{"formula": "CsAgO", "sg": "I4/mmm", "xc": "PET-MAD-S 1.6 (machine-learned potential)", "volume of the conventional unit cell [Å³]": 651.2, "number of formula units Z": 8}
{"formula": "Zr2N", "sg": "R-3m, rhombohedral", "xc": "SOGGA", "volume of the conventional unit cell (hexagonal axes) [Å³]": 142.6, "number of atoms in the cell": 9}
{"formula": "Sc3GeN2", "sg": "P63/mmc, hexagonal", "xc": "r2SCAN+rVV10", "volume of the conventional unit cell [Å³]": 166.6, "number of formula units Z": 2}
{"formula": "Ca2USb2O10", "sg": "C2/m", "xc": "r2SCAN+D3(BJ)", "volume of the conventional unit cell [Å³]": 412.1, "number of formula units Z": 2, "volume per atom [Å³]": 13.74}
{"formula": "orthorhombic ZnSiN2", "sg": "Pna21, orthorhombic", "xc": "r²SCAN", "volume of the conventional unit cell [Å³]": 164.3, "number of formula units Z": 4, "volume per atom [Å³]": 10.27}
{"formula": "KPdH4", "sg": "P4/mmm", "xc": "r2SCAN+rVV10", "volume of the conventional unit cell [Å³]": 64.50, "number of atoms in the cell": 6}
{"formula": "CdZnSn2Sb4", "sg": "I-4", "xc": "r2SCAN+rVV10", "volume of the conventional unit cell (16 atoms) [Å³]": 523.0}
{"formula": "Te2I", "sg": "Pbam, orthorhombic", "xc": "r2SCAN+D4", "volume of the conventional unit cell (Z = 4) [Å³]": 416.2}
{"formula": "BaAl2SiS6", "sg": "P1, triclinic", "xc": "r²SCAN", "volume of the conventional unit cell (Z = 1) [Å³]": 231.4, "volume per atom [Å³]": 23.14}
{"formula": "LiScO2", "sg": "P41212, tetragonal", "xc": "GGA-PBEsol", "volume of the conventional unit cell [Å³]": 203.9, "number of formula units Z": 4}
{"formula": "KBaSb", "sg": "F-43m, cubic", "xc": "PBEsol+D3(BJ)", "volume of the conventional unit cell (Z = 4) [Å³]": 511.5}
{"formula": "Rb3PbSb3", "sg": "Cm, monoclinic", "xc": "r2SCAN+rVV10", "volume of the conventional unit cell [Å³]": 574.8, "number of formula units Z": 2}
{"formula": "MgFeO2", "sg": "P4/mmm, tetragonal", "xc": "r²SCAN", "volume of the conventional unit cell [Å³]": 38.20, "number of atoms in the cell": 4}
{"formula": "V5Si", "sg": "Cmmm, orthorhombic", "xc": "optPBE-vdW", "volume of the conventional unit cell (Z = 2) [Å³]": 159.2, "volume per atom [Å³]": 13.27}
{"formula": "CsOsBr6", "sg": "R-3m, rhombohedral", "xc": "HSE", "volume of the conventional unit cell (hexagonal axes, Z = 3) [Å³]": 941.1}
{"formula": "Sr2PH", "sg": "P21/c, monoclinic", "xc": "r2SCAN+rVV10", "volume of the conventional unit cell (16 atoms) [Å³]": 392.5, "volume per atom [Å³]": 24.53}
{"formula": "AlGaP2Te6Se2", "sg": "P1, triclinic", "xc": "PET-OMat-S (machine-learned potential)", "volume of the conventional unit cell (12 atoms) [Å³]": 393.8}
{"formula": "Co2S3", "sg": "R-3c, rhombohedral", "xc": "r²SCAN", "volume of the conventional unit cell (hexagonal axes) [Å³]": 418.5, "number of formula units Z": 6}
{"formula": "Mg5Ni4Cu", "sg": "P4/mmm, tetragonal", "xc": "r²SCAN", "volume of the conventional unit cell [Å³]": 139.9, "number of atoms in the cell": 10}
{"formula": "Na3ScSb2Te6", "sg": "C2/m, monoclinic", "xc": "r2SCAN+rVV10", "volume of the conventional unit cell (Z = 2) [Å³]": 726.5, "volume per atom [Å³]": 30.27}
{"formula": "Sr2CaSnTe2Se2", "sg": "P2/m", "xc": "MACE-MPA-0 (machine-learned potential)", "volume of the conventional unit cell (Z = 1) [Å³]": 261.5, "volume per atom [Å³]": 32.69}
{"formula": "InAlPSb", "sg": "P21/m, monoclinic", "xc": "GGA-PBEsol", "volume of the conventional unit cell [Å³]": 176.9, "number of formula units Z": 2}
{"formula": "Ba3CdV2O9", "sg": "P-3m1, trigonal", "xc": "GGA-PBE", "volume of the conventional unit cell (Z = 1) [Å³]": 207.5, "volume per atom [Å³]": 13.84}
{"formula": "Pd2AuHg", "sg": "Fm-3m, cubic", "xc": "vdW-DF-cx", "volume of the conventional unit cell (16 atoms) [Å³]": 266.2}